First-principles data

r²SCAN+U run on Ba4Ag2Mn2O2(AsO3)(AsO4)3 [P1] finished: magnetic transition temperature from mean-field theory (MFT) = 64 K, Weiss constant θ = 64 K, magnon bandwidth = 17 meV
r2SCAN meta-GGA run on Pt₆Ba₂SiB [R3̄m] finished: bulk elastic modulus = 126 GPa
r²SCAN+rVV10 run on ordered Ba₀.₅Ca₀.₅Se [R3̄m] finished: modulus of rigidity = 28.0 GPa, Young modulus = 69.8 GPa, lateral contraction ratio ν = 0.25, mass per unit volume = 4.54 g cm⁻³, B = 46.3 GPa, universal elastic anisotropy index = 0.70
r2SCAN meta-GGA run on AuCuLaSi₂ [I4̄m2] finished: modulus of rigidity = 65.9 GPa, Young modulus = 166 GPa, lateral contraction ratio ν = 0.26, mass per unit volume = 8.26 g cm⁻³, B = 116 GPa, universal elastic anisotropy index = 0.24
r2SCAN meta-GGA run on AgSr [Pnma] finished: fraction of daylight transmitted by a 10-nm-thick film = 46 %, hyperbolic window width = 0.00 eV, mean imaginary part of the interband dielectric function from 800 to 2500 nm = 31
r2SCAN meta-GGA run on CuPdSc [Cmcm] finished: number of electrons in occupied 3d states per Sc atom = 1.8, band center ε_3d − EF of occupied Sc states = -2.33 eV, number of electrons in occupied 4d states per Pd atom = 9.3, band center ε_4d − EF of occupied Pd states = -3.75 eV, number of electrons in occupied 3d states per Cu atom = 9.7, band center ε_3d − EF of occupied Cu states = -2.89 eV
r2SCAN meta-GGA run on Al₇AuBa₂ [P4mm] finished: bare conduction-electron plasma energy Ep = 3.85 eV, lowest principal unscreened plasma frequency = 3.07 eV, energy of the lowest plasmon mode = 12.00 eV, plasmonic quality factor −ε1/ε2 at 633 nm = 0.02, solar absorptance αs (opaque) = 40 %, fraction of daylight transmitted by a 10-nm-thick film = 19 %
r2SCAN meta-GGA run on Bi₂Sr₂O₅ [P2₁/m] finished: optical permittivity ε_opt = 4.13, lattice contribution to the static dielectric constant = 5.24, optical index n = 2.03, birefringence magnitude = 0.166, electronic zero-frequency reflectivity R(0) = 0.116, high-frequency polarizability α∞ = 20.8 Å³ per formula unit
r2SCAN meta-GGA run on PdSr₂TeO₆ [C2/m] finished: bandgap pressure coefficient αP = 31.2 meV/GPa, computed band gap volume deformation potential = -3.55 eV, computed hydrostatic deformation potential of the lowest direct gap (dE/d ln V) = -3.55 eV, B = 114 GPa
r²SCAN+rVV10 run on C₁₁H₆Li₂N₆O [Ima2] finished: average Bader volume of Li = 3.2 Å³, average Bader volume of C = 10.3 Å³, average Bader volume of O = 17.6 Å³, average Bader volume of N = 22.8 Å³, average Bader volume of H = 6.7 Å³
HSE06 hybrid DFT run on AuCuNi₈ [C2/m] (remark: doubtful: the cell isn't fully relaxed) finished: density of electronic states g(E) within roughly 0.4 eV on either side of the Fermi level = 0.326 states/eV per atom, spin polarization near EF = -32.06 %, maximum spin magnetic moment on a single atom = 0.988 μB, enthalpy of mixing ΔH_mix from the Immm end members Ni₄Cu and Ni₄Au = 13.83 meV per atom
HSE06 hybrid DFT run on ordered Mg₀.₅Cd₀.₅Se [P4̄m2], In replacing Cd (InCd) (remark: further charges may be stable) finished: (1+/0) CTL above the VBM = 2.46 eV, (1+/0) CTL below the CBM = 0.04 eV
r2SCAN meta-GGA run on Ca2HfZrN4 [P2/m] finished: me* (DOS) = 0.71 mₑ, conduction band effective density of states Nc at 300 K = 1.5e+19 cm⁻³, spacing of the two lowest CBs = 0.01 eV, hole eff. mass = 0.52 mₑ, hole DOS effective mass = 0.86 mₑ, effective valence band density of states (300 K) = 2e+19 cm⁻³
HSE06+D3(BJ) run on SnGaAlI₆ [R3], [11̄00] axis strained uniaxially by +0.5% finished: cell volume per atom = 38.4 Å3/atom
r2SCAN meta-GGA run on Al₈Cu₃La₃ [Immm] finished: number of electrons in occupied 5d states per La atom = 2.4, band center ε_5d − EF of occupied La states = -2.12 eV, number of electrons in occupied 4f states per La atom = 0.1, band center ε_4f − EF of occupied La states = -1.80 eV, number of electrons in occupied 3d states per Cu atom = 9.7, band center ε_3d − EF of occupied Cu states = -3.44 eV
r²SCAN+rVV10 run on Ba4RhAu [C2/c] finished: average net Bader charge per Ba atom = 0.81 e, average net Bader charge per Rh atom = -1.81 e, average net Bader charge per Au atom = -1.42 e